When a substitutional Al impurity at the Si site (Al_Si) in Rb2Li2SiO4 in #2 is calculated with r2SCAN with HSE06 band edges, the transition level below conduction band (+1/0) is 5.57 eV, the transition level above valence band (0/-1) is 1.52 eV and the transition level below conduction band (0/-1) is 4.21 eV.
We ran r2SCAN with HSE06 band edges on interstitial N in 4H-AlN in P63mc (remark: further charges may be stable) and found that its transition level below conduction band (+3/+2) is 5.14 eV, its transition level above valence band (+2/+1) is 0.66 eV, its transition level below conduction band (+2/+1) is 4.64 eV, its transition level above valence band (+1/0) is 2.31 eV and its transition level below conduction band (+1/0) is 3.00 eV.
When a substitutional N impurity at the O site (N_O) in zincospiroffite (Zn2Te3O8) (site 8f at 0.24 0.52 0.46) is calculated with r2SCAN with HSE06 band edges, the transition level below conduction band (+3/+2) is 3.93 eV.
We ran HSE06 on N on S's site in ZnAl2S4 in Fd-3m and found that its transition level below conduction band (+1/-1) is 2.86 eV.
When a substitutional Mn impurity at the Te site (Mn_Te) in Ag6W3O8(TeO3)4 in #15 (site 8f at 0.08 0.36 0.04) is calculated with r2SCAN with HSE06 band edges, the transition level below conduction band (+3/+2) is 3.65 eV, the transition level above valence band (+2/+1) is 0.69 eV, the transition level below conduction band (+2/+1) is 3.19 eV, the transition level above valence band (+1/0) is 0.74 eV, the transition level below conduction band (+1/0) is 3.14 eV and the transition level above valence band (0/-1) is 1.74 eV.
When a substitutional C impurity at the O site (C_O) in K6Si2O7 in #14 (site 2a at 0 0 0) is calculated with r2SCAN with HSE06 band edges, the transition level below conduction band (+2/+1) is 4.67 eV, the transition level above valence band (+1/0) is 1.61 eV, the transition level below conduction band (+1/0) is 3.65 eV, the transition level above valence band (0/-1) is 3.63 eV and the transition level below conduction band (0/-1) is 1.62 eV.